[DFT-HSE06] AgAs3K2Se6 [P21/c], Va_Ag (remark: further charges may be stable): charge-state transition level (−1/0) referenced to the VBM = 0.46 eV, charge-state transition level (−1/0) under the CBM = 1.68 eV
[DFT-HSE06] Ba2GeO4 (dibarium germanate) [P21/c], F_O, at (0.3, 0.51, 0.07) on a 4e lattice site: charge-state transition level (−1/+1) referenced to the VBM = 3.92 eV, charge-state transition level (−1/+1) under the CBM = 1.90 eV
[r²SCAN with HSE06 band edges] CdGa4P4S [R3m], O_P, Wyckoff site 3a, x = 0, y = 0, z = 0.05: charge-state transition level (0/+1) referenced to the VBM = 1.28 eV, charge-state transition level (0/+1) under the CBM = 1.08 eV, charge-state transition level (−1/0) referenced to the VBM = 1.30 eV, charge-state transition level (−1/0) under the CBM = 1.06 eV
[DFT-HSE06] amorphous Nb2O5, Bi on Nb's site, mean over sites (remark: this method failed its lab check; a learned potential made the glass; often metastable): charge-state transition level (−1/0) referenced to the VBM = 2.65 eV, charge-state transition level (−1/0) under the CBM = 1.66 eV
[r²SCAN with HSE06 band edges] AgMnO4 [P21/c], interstitial O: charge-state transition level (0/+1) referenced to the VBM = 0.60 eV, charge-state transition level (0/+1) under the CBM = 0.83 eV, charge-state transition level (−1/0) referenced to the VBM = 1.26 eV, charge-state transition level (−1/0) under the CBM = 0.18 eV
[DFT-HSE06] LaVO4 (lanthanum orthovanadate) [P21/c], vanadium on the lanthanum site (remark: further charges may be stable): charge-state transition level (−2/−1) referenced to the VBM = 4.67 eV, charge-state transition level (−2/−1) under the CBM = 0.48 eV
[DFT-r2SCAN] cubic yttrium(III) oxide [Ia-3], O_i–Hf_Y pair: charge-state transition level (+1/+2) referenced to the VBM = -0.23 eV, charge-state transition level (−1/+1) referenced to the VBM = 1.01 eV, charge-state transition level (−2/−1) referenced to the VBM = 4.79 eV
[r²SCAN+rVV10 with HSE06 band edges] CdGaSbSe [R3m], O on Sb's site: charge-state transition level (−1/+1) referenced to the VBM = 0.64 eV, charge-state transition level (−1/+1) under the CBM = 0.32 eV
[DFT-HSE06] Sb2S3 [C2/m], Sb on S's site, site 4i at 0.43 0 0.15: charge-state transition level (−1/+1) referenced to the VBM = 1.38 eV, charge-state transition level (−1/+1) under the CBM = 0.38 eV
[r²SCAN with HSE06 band edges] barytocalcite Ba0.5Ca0.5CO3, Ca_Ba: charge-state transition level (0/+1) referenced to the VBM = 1.09 eV, charge-state transition level (0/+1) under the CBM = 5.63 eV, charge-state transition level (−2/0) referenced to the VBM = 5.54 eV, charge-state transition level (−2/0) under the CBM = 1.18 eV
[DFT-HSE06] LaLuO3 [Pnma], V on Lu's site: charge-state transition level (+1/+2) referenced to the VBM = 1.56 eV, charge-state transition level (+1/+2) under the CBM = 4.80 eV, charge-state transition level (0/+1) referenced to the VBM = 2.46 eV, charge-state transition level (0/+1) under the CBM = 3.90 eV, charge-state transition level (−1/0) referenced to the VBM = 3.85 eV, charge-state transition level (−1/0) under the CBM = 2.51 eV
[DFT-HSE06] NdB3O6 [C2/c], interstitial Nd (remark: 4f levels left out): charge-state transition level (+2/+3) referenced to the VBM = 4.11 eV, charge-state transition level (+2/+3) under the CBM = 3.27 eV, charge-state transition level (−1/0) referenced to the VBM = 6.20 eV, charge-state transition level (−1/0) under the CBM = 1.18 eV, charge-state transition level (−2/−1) referenced to the VBM = 6.33 eV, charge-state transition level (−2/−1) under the CBM = 1.05 eV
[DFT-HSE06] GeSe3Tl2 [P-1], Pb_Tl, 2i site at (0.25, 0.18, 0.89): charge-state transition level (−1/+1) referenced to the VBM = 1.31 eV, charge-state transition level (−1/+1) under the CBM = 0.29 eV
[r²SCAN with HSE06 band edges] CuLaS2 [P21/c], Cu_La: charge-state transition level (−2/−1) referenced to the VBM = 1.01 eV, charge-state transition level (−2/−1) under the CBM = 1.19 eV
[DFT-HSE06] Bi3GaS6 [Cmc21], N_S, 8b site (0.16, 0.24, 0.78): charge-state transition level (+2/+3) referenced to the VBM = 0.42 eV, charge-state transition level (+2/+3) under the CBM = 1.72 eV, charge-state transition level (+1/+2) referenced to the VBM = 0.42 eV, charge-state transition level (+1/+2) under the CBM = 1.72 eV, charge-state transition level (−1/+1) referenced to the VBM = 1.00 eV, charge-state transition level (−1/+1) under the CBM = 1.14 eV
[DFT-r2SCAN] glassy N18.18O45.45Si36.36, In_Si, site-averaged (remark: the same calculation in HSE06 failed its lab check in oxides; a learned potential made the glass): charge-state transition level (−1/0) referenced to the VBM = 0.57 eV, charge-state transition level (−2/−1) referenced to the VBM = 4.55 eV
[r²SCAN with HSE06 band edges] CaGeMg [Pnma], La_Ca (remark: further charges may be stable): charge-state transition level (0/+1) referenced to the VBM = 0.28 eV, charge-state transition level (0/+1) under the CBM = 0.01 eV
[DFT-HSE06] La6O12W [R-3], La_W: charge-state transition level (−3/−2) referenced to the VBM = 0.85 eV, charge-state transition level (−3/−2) under the CBM = 3.72 eV
[r²SCAN with HSE06 band edges] ordered Mg0.25Hg0.25Zn0.5S [I-42m], Li_Hg (remark: further charges may be stable): charge-state transition level (−1/0) referenced to the VBM = 0.39 eV, charge-state transition level (−1/0) under the CBM = 2.28 eV
[r²SCAN+rVV10 with HSE06 band edges] ordered Hg0.5Zn0.5Se [I-42d], H_i: charge-state transition level (0/+1) referenced to the VBM = 1.00 eV, charge-state transition level (0/+1) under the CBM = 0.00 eV
[r²SCAN with HSE06 band edges] NaY(PO4)F [C2/m], Cl on O's site, site 4i at 0.24 0 0.99: charge-state transition level (−1/+1) referenced to the VBM = 4.84 eV, charge-state transition level (−1/+1) under the CBM = 2.67 eV
[DFT-r2SCAN] glassy O66.67Zr33.33, Cl_i, site-averaged (remark: the same calculation in HSE06 failed its lab check; a learned potential made the glass): charge-state transition level (0/+1) referenced to the VBM = 1.21 eV, charge-state transition level (−1/0) referenced to the VBM = 0.64 eV, charge-state transition level (−1/+1) referenced to the VBM = 0.92 eV
[DFT-HSE06] α-quartz SiO2 [P3221], N on O's site next to S on O's site (remark: the host may rearrange around N_O–S_O(+2)): charge-state transition level (+1/+2) referenced to the VBM = 1.16 eV, charge-state transition level (+1/+2) under the CBM = 6.63 eV
[DFT-HSE06] ordered CdSe0.2S0.8 [R3m], F_Se: charge-state transition level (0/+1) referenced to the VBM = 1.69 eV, charge-state transition level (0/+1) under the CBM = 0.03 eV
[DFT-HSE06] chalcopyrite BeP2Si, Al_Si: charge-state transition level (−1/0) referenced to the VBM = 0.09 eV, charge-state transition level (−1/0) under the CBM = 1.78 eV
[DFT-HSE06] ZnO [F-43m], interstitial H: charge-state transition level (0/+1) referenced to the VBM = 2.37 eV, charge-state transition level (0/+1) under the CBM = 0.03 eV; vs experimental value: ZnO (P63mc): defect level below the conduction band 0.05 eV (for H, donor, interstitial), defect level below the conduction band 37 meV, or 0.037 eV (for H, donor, interstitial)
[PBE0] InGaZnO4 (indium gallium zinc oxide) [P2/m], Va_In–Zn_Ga pair, atomically ordered alloy (remark: the host may rearrange around Zn_Ga–v_In(-1); Zn_Ga–v_In can rearrange into a lower defect): charge-state transition level (−3/−1) referenced to the VBM = 2.15 eV
[DFT-HSE06] C7Y4 [P21/c], Va_Y, at (0.12, 0.04, 0.38) on a 4e lattice site: charge-state transition level (−1/0) referenced to the VBM = 0.00 eV, charge-state transition level (−1/0) under the CBM = 1.18 eV, charge-state transition level (−2/−1) referenced to the VBM = 0.03 eV, charge-state transition level (−2/−1) under the CBM = 1.15 eV, charge-state transition level (−3/−2) referenced to the VBM = 0.07 eV, charge-state transition level (−3/−2) under the CBM = 1.11 eV
[DFT-HSE06] KNbS2 [P63/mmc], Va_S: charge-state transition level (−1/0) referenced to the VBM = 0.98 eV, charge-state transition level (−1/0) under the CBM = 0.30 eV
[DFT-HSE06] Y3Au3Bi4 [I-43d], interstitial Au: charge-state transition level (0/+1) referenced to the VBM = 0.74 eV, charge-state transition level (0/+1) under the CBM = 0.00 eV
[DFT-HSE06] ZnAlPSe [R3m], interstitial H: charge-state transition level (−1/+1) referenced to the VBM = 1.52 eV, charge-state transition level (−1/+1) under the CBM = 1.40 eV
[DFT-HSE06] zinc-blende cadmium(II) sulfide [F-43m], W_i (remark: further charges may be stable): charge-state transition level (+3/+4) referenced to the VBM = 0.92 eV, charge-state transition level (+3/+4) under the CBM = 1.19 eV, charge-state transition level (+1/+2) referenced to the VBM = 1.70 eV, charge-state transition level (+1/+2) under the CBM = 0.40 eV